Calculated properties

crystal, functional, remark, k_min(300 K) in the Cahill-Pohl model [W/(m·K)], Cahill–Pohl κ_min(T → ∞) [W/(m·K)], P-wave velocity VP [km/s], S-wave velocity [km/s]
amorphous Sb34As13Se53, r2SCAN+rVV10, a learned potential made the glass; its conductivities tend to be high, 0.27, 0.27, 2.26, 1.22
a-As42Ge23Te35, r2SCAN+rVV10, a learned potential made the glass; its conductivities tend to be high, 0.30, 0.31, 2.53, 1.39
a-Ge17Se74Te9, r2SCAN+rVV10, a learned potential made the glass; its conductivities tend to be high, 0.23, 0.24, 2.03, 1.09
a-B15C85 (mass density 3.274 g cm⁻³), r2SCAN+rVV10, a learned potential made the glass; the glass is under strong stress, 1.8, 6.1, 16.2, 9.91
a-Si0.64N0.36 (mass density 2.818 g cm⁻³), r2SCAN+rVV10, a learned potential made the glass, 1.4, 1.9, 9.05, 5.12
a-Si0.63Al0.37OxNy (N/(N+O) = 0.37), r2SCAN+rVV10, a learned potential made the glass, 1.4, 1.9, 8.08, 4.64
a-Si0.89C0.06N0.05 (mass density 2.272 g cm⁻³), r2SCAN+rVV10, a learned potential made the glass, 1.1, 1.3, 7.71, 4.64
a-Zr0.57Al0.32Nb0.11O1.895, r2SCAN+rVV10, a learned potential made the glass, 1.2, 1.4, 6.28, 3.33
a-Ge47In13Te40, r2SCAN+rVV10, a learned potential made the glass; its conductivities tend to be high, 0.36, 0.37, 2.94, 1.67
amorphous Ge39As22Te39, r2SCAN+rVV10, a learned potential made the glass; its conductivities tend to be high, 0.33, 0.33, 2.70, 1.49
a-Al0.41Si0.26Mg0.19Sr0.14O1.465, r2SCAN+rVV10, a learned potential made the glass, 1.1, 1.3, 6.12, 3.37
a-Hf0.56Al0.24Y0.2OxNy (N/(N+O) = 0.17), r2SCAN+rVV10, a learned potential made the glass, 0.97, 1.1, 5.11, 2.70
a-Sn0.71Zr0.29O2, r2SCAN+rVV10, a learned potential made the glass, 1.0, 1.1, 5.49, 2.85
amorphous Sb19As9Se72, r2SCAN+rVV10, a learned potential made the glass; its conductivities tend to be high, 0.26, 0.26, 2.19, 1.18
a-In0.34Mg0.3Zn0.25Ga0.11O1.225, r2SCAN+rVV10, a learned potential made the glass, 0.99, 1.1, 5.42, 2.71
amorphous Ta66Bi14La12Zr8 oxide, r2SCAN+rVV10, a learned potential made the glass, 0.72, 0.77, 3.93, 2.09
amorphous Al54B25Si16Sr5 oxide, r2SCAN+rVV10, a learned potential made the glass, 1.2, 1.4, 6.45, 3.61
a-B26C48N26 (mass density 3.254 g cm⁻³), r2SCAN+rVV10, a learned potential made the glass; the glass is under strong stress, 1.9, 5.4, 15.0, 9.09
a-Zn0.78W0.15In0.07O1.335, r2SCAN+rVV10, a learned potential made the glass, 0.86, 0.94, 4.56, 2.23
a-Ge29Sb19Se29Te23, r2SCAN+rVV10, a learned potential made the glass; its conductivities tend to be high, 0.29, 0.30, 2.47, 1.35
a-Al0.36Ge0.3Zr0.19La0.15O1.745, r2SCAN+rVV10, a learned potential made the glass, 1.0, 1.2, 5.56, 2.93
a-Hf0.6La0.4OxNy (N/(N+O) = 0.17), r2SCAN+rVV10, a learned potential made the glass, 0.79, 0.86, 4.54, 2.29
amorphous Ta54Y29Zr17 oxide, r2SCAN+rVV10, a learned potential made the glass, 0.86, 0.94, 4.53, 2.44
amorphous Ta80Ti20 oxide, r2SCAN+rVV10, a learned potential made the glass, 0.80, 0.87, 4.21, 2.37